Calculated properties

## monoclinic Ga5NPAs3 (space group #8), P = 4 GPa
DFT-r2SCAN results
V/N: 18.7 Å³ per atom

## monoclinic K4NiPd3O8 (space group #12)
r2SCAN+U results
V/N: 13.2 Å³ per atom

## trigonal WMoCrC3 (space group #156)
MACE-MPA-0 (machine-learned potential) results
V/N: 9.7 Å³ per atom

## orthorhombic In2GeSe5 (space group #64)
r2SCAN+rVV10 results
V/N: 28.2 Å³ per atom